Calculated properties

With r2SCAN meta-GGA, we obtain for Sc5NiIn4 (P4/mmm) a first-neighbor distance r(Sc–Ni) of 2.73 angstrom and a first-neighbor distance r(Sc–In) of 3.12 angstrom. With r2SCAN meta-GGA, we obtain for Ca8Mg2Zn (C2/m) an optical reflectivity R at 450 nm of 55 %, an optical reflectivity R at 550 nm of 63 %, an optical reflectivity R at 633 nm of 72 % and an optical reflectivity R at 650 nm of 72 %. Calculations on TmFeO3 (P63cm) with r2SCAN+U yield a Vzz(Fe) of -10.7 ×10²¹ V/m² and an EFG asymmetry parameter η at the Fe site of 0.19. Calculations on CaIrO3 (Pnma) (at 300 K) with r2SCAN meta-GGA yield a κ_lat of 8.5 W/mK, an isotopically pure κph of 8.5 W/mK, a lattice thermal conductivity at a crystallite size of 100 nm of 5.8 W/mK, a thermal diffusivity α (lattice only) of 3.0 mm²/s, a volumetric heat capacity at constant volume of 2.86 MJ/(m³ K) and an anharmonic phonon line width in % of frequency (heat-capacity-weighted average) of 1.7. Calculations on Ba2SrB2S6 (C2/m) (at 300 kelvin) with r2SCAN+rVV10 yield a frequency at 50% cumulative lattice thermal conductivity of 34 cm⁻¹ and a frequency at 90% cumulative lattice thermal conductivity of 123 cm⁻¹. Calculations on La2Pd3Al4Sn (P-4m2) with r2SCAN meta-GGA yield a computed band gap Eg of 0.0 eV. Calculations on WMn4Ge4 (I4/m) with r2SCAN meta-GGA yield a G of 24 GPa and a Young modulus of 61 GPa. Calculations on Rh5Zn2SnB2 (P4/mbm) with r2SCAN meta-GGA yield a first-neighbor distance r(Rh–B) of 2.13 angstrom, a first-neighbor distance r(Rh–Sn) of 2.65 angstrom and a first-neighbor distance r(Zn–B) of 2.71 angstrom. Calculations on TiMoAu (P4/nmm) with DFT (PBEsol) yield a formation energy per atom of -0.3 eV per atom. Calculations on TaGe (Fdd2) with HSE06 hybrid DFT yield a D(E) averaged from about 0.4 eV below to about 0.4 eV above EF of 0.648 states/eV per atom. With r2SCAN and HSE06, we obtain for Ba2CrNbS6 (C2/m) a strongest IR peak position of 138 cm⁻¹, a maximum IR mode intensity of 1756 km/mol, a total IR intensity of 10351 km/mol and a max. polar LO freq. of 405 cm⁻¹. With r2SCAN+U shifted to the HSE06 gap, we obtain for Ca2FeNpO6 (P-1) a computed absorption onset relative to the band gap of 0.55 eV, a photon energy at which the direct absorption coefficient reaches 10 μm⁻¹ of 3.29 eV, a direct optical absorption coefficient α at λ = 589 nm of 0.00 per μm and a maximum theoretical PV efficiency for a 0.5-micrometer-thick absorber (direct absorption only) of 11.4 %. Calculations on Rb2K6Au2O (P-31m) with r2SCAN meta-GGA yield a K quadrupolar coupling constant CQ (absolute value) of 4.86 MHz, a highest NQR transition frequency for K of 2.43 MHz, a Vzz(O) of 0.23 ×10²¹ V/m², an EFG asymmetry parameter η at the O site of 0.04, an O quadrupolar coupling constant CQ (absolute value) of 0.144 MHz and a highest NQR transition frequency for O of 0.043 MHz. Calculations on CaTiSi2O7 (C2) with r2SCAN meta-GGA yield a Vzz(Ca) of 6.22 ×10²¹ V/m², an EFG asymmetry parameter η at the Ca site of 0.57, a Ca quadrupolar coupling constant CQ (absolute value) of 6.14 MHz, a highest NQR transition frequency for Ca of 1.27 MHz, a Vzz(Ti) of -3.43 ×10²¹ V/m² and an EFG asymmetry parameter η at the Ti site of 0.18. Calculations on valence-band holes in Ba2Sr(AsO4)2 (R-3m) with r2SCAN + SOC yield a maximum PF/τ at 300 K of 13 ×10¹⁰ W/(m K² s), a maximum PF/τ at 600 K of 19 ×10¹⁰ W/(m K² s) and a maximum PF/τ at 900 K of 19 ×10¹⁰ W/(m K² s). Calculations on Li8InGa7Te16 (P-4) with r2SCAN+rVV10 yield an average volume per atom of 30 Å³/atom. With HSE06 + SOC, we obtain for a CdS/InAs0.625P0.375 heterostructure, strained to Zn0.125Mg0.875Se (110) (remark: this method failed a lab check: barrier for electrons) a conduction band offset (InAs0.625P0.375 relative to CdS) of 0.0148 eV. Calculations on In2AlF5 (P4/mmm) with r2SCAN meta-GGA yield a first-neighbor distance r(Al–F) of 1.79 angstrom and a first-neighbor distance r(In–F) of 2.91 angstrom. With r2SCAN with HSE06 band edges, we obtain for a substitutional Co impurity at the Sn site in chalcopyrite MgSnP2 (under the most favorable growth conditions for the defect) a defect formation energy with EF halfway between the VBM and CBM of 3.17 eV. With r2SCAN meta-GGA, we obtain for YTiN2 (R-3m) (in the unit cell of YHfN2) a D(E) averaged from about 0.2 eV below to about 0.2 eV above EF of 0.389 states/eV per atom and a mean Fermi speed of 4.959 10⁵ m/s. Calculations on LiPbPO4 (Pna2_1) with r2SCAN meta-GGA yield a mean atoms-in-molecules (AIM) charge on Li of 0.90 e, a mean atoms-in-molecules (AIM) charge on Pb of 1.49 e, a mean atoms-in-molecules (AIM) charge on P of 3.86 e and a mean atoms-in-molecules (AIM) charge on O of -1.56 e. Calculations on Fr4KP4 (Cm) with r2SCAN+rVV10 yield a formation energy per atom of -0.5 eV per atom. With r2SCAN meta-GGA, we obtain for RbAmO2 (P63/mmc) an O 2p PDOS per atom integrated over occupied states of 4.9 and an occupied O 2p band center relative to the Fermi level of -4.10 eV. Calculations on CuNi2Co3S8 (R3m) with r2SCAN meta-GGA yield a G of 50.1 GPa, a Young modulus of 131 GPa, a transverse contraction ratio of 0.30, a ρ_calc of 4.93 g/cm³, an incompressibility K of 111 GPa and an AU of 0.00.